Calculated properties

Ag2CrO2 in P-3m1
functional: r²SCAN
magnetization M: 0.55 μB per atom